Computed values

Formula  Symmetry  System  Functional  Median MFP of heat-carrying phonons [nm]  Median velocity of the phonons responsible for heat conduction [km/s]  Median phonon scattering time for heat-carrying modes [ps]
Ge2P2S6  P21/c  at 300 K  r2SCAN meta-GGA  34  2.2  15
Co2Si-type distrontium germanide  -  temp. 300 K  r2SCAN meta-GGA  9.2  1.7  5.8
WCrBa<sub>2</sub>O<sub>6</sub>  I4/mmm, tetragonal  temp. 600 K  r2SCAN+U  7.6  2.8  3.0
MnNiTeO<sub>6</sub>  P4<sub>2</sub>nm, tetragonal  temp. 300 K  r2SCAN+U  94  4.0  21
VBaN<sub>2</sub>  Cmce, orthorhombic  temp. 600 K  r2SCAN meta-GGA  3.3  2.5  2.2
MgCuLaS<sub>3</sub>  P2<sub>1</sub>/m, monoclinic  temp. 300 K  r2SCAN meta-GGA  31  2.6  10
CoFe  Fd-3m, cubic  temp. 600 K  r2SCAN meta-GGA  18  3.0  6.0
anti-CdI2-type Ti2O  P-3m1  at 300 K  r2SCAN meta-GGA  47  4.1  10
TaLaCa<sub>2</sub>N<sub>4</sub>  Pmn2<sub>1</sub>, orthorhombic  temp. 300 K  r2SCAN meta-GGA  68  2.7  26
ordered MgTe<sub>0.5</sub>Se<sub>0.5</sub>  I-42d, tetragonal  temp. 300 K  r2SCAN+rVV10  120  2.1  44
PdLa<sub>2</sub>BaO<sub>5</sub>  P4/mbm, tetragonal  temp. 600 K  r2SCAN meta-GGA  2.1  2.3  1.3
SnCa<sub>2</sub>S<sub>4</sub>  Cmmm, orthorhombic  temp. 600 K  r2SCAN+rVV10  11  2.7  4.5